Computed values

MACE-MPA-0 (machine-learned potential) run on Ga3AlPBi3 (Pmm2) finished: cell volume V = 235.0 Å³, number of formula units Z = 1, volume per atom = 29.37 Å³
PBE run on LiAgPbN2 (P-4m2) finished: unit cell volume (Z = 1) = 78.07 Å³
r²SCAN+D3(BJ) run on C6At6 (P21/c) finished: unit-cell volume = 643.9 Å³, number of atoms in the cell = 24
r²SCAN run on Ba4In3Si (Pmm2) finished: unit cell volume = 315.0 Å³, number of formula units Z = 1
r²SCAN+rVV10 run on CdSnAs2 (R3m) finished: unit cell volume (hexagonal axes) = 338.6 Å³, number of formula units Z = 3, volume per atom = 28.22 Å³
r²SCAN+U run on MoClF2 (Cc) finished: conventional cell volume = 271.0 Å³, number of atoms in the cell = 16, volume per atom = 16.94 Å³
PBE run on FeNiSn2 (P6/mmm) finished: unit-cell volume = 215.6 Å³, number of atoms in the cell = 12
r²SCAN run on CaCu3Al2 (P6/mmm) finished: cell volume V = 289.6 Å³, number of formula units Z = 3
r²SCAN+U run on MoF3 (R-3c) finished: volume of the conventional unit cell (hexagonal axes, 24 atoms) = 340.3 Å³
r²SCAN+D3(BJ) run on WReS2Te2 (P-6m2) finished: volume of the unit cell (6 atoms) = 129.6 Å³
SevenNet-l3i5 (machine-learned potential) run on HMnOF (Cmc21) finished: unit cell volume = 190.5 Å³, number of atoms in the cell = 16
LDA run on NbIrGe (Pnma) finished: cell volume V = 181.0 Å³, number of atoms in the cell = 12
r²SCAN run on LaRhH2 (P4/mmm) finished: unit-cell volume = 52.52 Å³, number of atoms in the cell = 4, volume per atom = 13.13 Å³
PBEsol run on MgCdZnSe3 (Cm) finished: volume of the unit cell (Z = 2) = 306.0 Å³, volume per atom = 25.50 Å³
AM05 run on RbNaZnTe2 (C2/c) finished: volume of the conventional unit cell (20 atoms) = 697.1 Å³
r²SCAN+U run on Pb2InNpBr8 (P2/m) finished: unit cell volume = 457.9 Å³, number of formula units Z = 1, volume per atom = 38.16 Å³
SevenNet-l3i5 (machine-learned potential) run on La4Ni4FeRu3Al8 (I-42m) finished: volume of the unit cell = 721.1 Å³, number of atoms in the cell = 40, volume per atom = 18.03 Å³
PET-OMAD-S (machine-learned potential) run on WTiO4 (I41md) finished: unit cell volume (Z = 4) = 259.8 Å³
PBEsol run on Mn3FeAl4 (P4/mmm) finished: unit-cell volume (Z = 1) = 97.69 Å³
r²SCAN run on Ti2N (R-3m) finished: unit cell volume (hexagonal axes) = 112.2 Å³, number of formula units Z = 3
HSE06 run on Lu5TiZn6 (Immm) finished: unit cell volume (24 atoms) = 497.7 Å³
PET-OMat-S (machine-learned potential) run on NdMnO3 (Pm-3m) (remark: not the ground state) finished: cell volume = 59.99 Å³, number of atoms in the cell = 5, volume per atom = 12.00 Å³
r²SCAN run on CsKTe (F-43m) finished: volume of the unit cell (Z = 4) = 644.0 Å³
PBE+rVV10L run on PbSiP2 (R3m) finished: volume of the unit cell (hexagonal axes) = 316.9 Å³, number of atoms in the cell = 12
r²SCAN run on Pm2SeO6 (P21/c) finished: unit cell volume (Z = 2) = 233.8 Å³
r²SCAN+rVV10 run on SrCaMgCl6 (P-31c) finished: unit-cell volume (18 atoms) = 482.2 Å³
PBEsol run on AgZnGaAl2 (I4mm) finished: unit cell volume = 180.8 Å³, number of formula units Z = 2
r²SCAN+rVV10 run on BaBi3 (C2/m) finished: unit cell volume = 595.8 Å³, number of formula units Z = 4
SevenNet-0 (machine-learned potential) run on SrCaCl2Br2 (P-1) finished: unit cell volume = 380.6 Å³, number of atoms in the cell = 12
PBE run on GdLaPd2Sb4 (P4mm) finished: unit cell volume (8 atoms) = 200.1 Å³
PET-OMAD-S+D3(BJ) (machine-learned potential) run on TiGeO4 (I-4m2) finished: volume of the unit cell = 130.8 Å³, number of formula units Z = 2
r²SCAN run on B2 ScAg (Pm-3m) finished: volume of the conventional unit cell = 39.84 Å³, number of atoms in the cell = 2, volume per atom = 19.92 Å³